{"compound": "Ca2In", "space_group": "Pnma", "method": "r2SCAN", "total magnetic moment per formula unit [μB]": 0.00}
{"compound": "NiFe", "space_group": "C2/m", "method": "revTPSS", "net moment per formula unit [μB]": 3.36}
{"compound": "KBaSbO4", "space_group": "P4/nmm", "method": "r2SCAN+rVV10", "total spin moment [μB/formula unit]": 0.00}
{"compound": "V4Si2C", "space_group": "Pbam", "method": "r2SCAN", "magnetic moment per formula unit [μB]": 0.00}
{"compound": "KPb7Mo8O32", "space_group": "P-4", "method": "HSE06", "net magnetic moment [μB per formula unit]": 1.00}
{"compound": "PbHf6O13", "space_group": "P-1", "method": "r2SCAN", "magnetic moment [μB per formula unit]": 0.00}
{"compound": "Mo3B2C", "space_group": "Cmmm", "method": "r2SCAN", "magnetic moment per formula unit [μB]": 0.00}
{"compound": "MgAl4Te7", "space_group": "P21", "method": "HSEsol", "total magnetic moment per formula unit [μB]": 0.00}
{"compound": "Sr2MnReO6", "space_group": "Fm-3m", "method": "r2SCAN+U", "total spin moment [μB/formula unit]": 4.0}
{"compound": "NaCdAlAs2", "space_group": "Cmc2_1", "method": "r2SCAN+rVV10", "total spin moment [μB per formula unit]": 0.00}
{"compound": "NaLuO2", "space_group": "I4_1/amd", "method": "r2SCAN", "net moment per formula unit [μB]": 0.00}
{"compound": "Ti2Nb3Rh3C", "space_group": "P6_3/mcm", "method": "r2SCAN", "net moment [μB per formula unit]": 0.35}
{"compound": "YZrIn2", "space_group": "Pmmm", "method": "r2SCAN", "total magnetic moment [μB/formula unit]": 0.00}
{"compound": "Sc2SeS", "space_group": "R-3m", "method": "LDA", "net moment [μB per formula unit]": 0.00}
{"compound": "CoVWN4", "space_group": "P4122", "method": "r2SCAN", "magnetic moment [μB per formula unit]": 2.00}
{"compound": "Gd2MgCu", "space_group": "Fm-3m", "method": "PBE", "net moment per formula unit [μB]": 0.00}
{"compound": "SrMg2N2", "space_group": "P-3m1", "method": "HSE06", "total magnetic moment [μB/formula unit]": 0.00}
{"compound": "La2VNiO6", "space_group": "R-3", "method": "HSE06", "remark": "not the ground state", "total magnetic moment [μB per formula unit]": 3.0}
{"compound": "beta-Pb3(PO4)2", "space_group": "R-3m", "method": "r2SCAN+rVV10", "total magnetic moment [μB per formula unit]": 0.00}
{"compound": "N-phase sodium niobium oxide", "method": "r2SCAN+rVV10", "magnetic moment [μB per formula unit]": 0.00}
{"compound": "KBaPrWO6", "space_group": "F-43m", "method": "r2SCAN", "remark": "4f moments left out", "net magnetic moment [μB/formula unit]": 0.00}
{"compound": "MgAg5Hg2", "space_group": "Pbam", "method": "r2SCAN", "net moment [μB/formula unit]": 0.00}
{"compound": "VSn2Se4Te2", "space_group": "C2/m", "method": "SCAN+rVV10", "remark": "not the ground state", "net moment per formula unit [μB]": 2.15}
{"compound": "Tl2ScMoF6", "space_group": "Fm-3m", "method": "r2SCAN+U", "remark": "the magnetic order is undecided", "magnetic moment per formula unit [μB]": 0.00}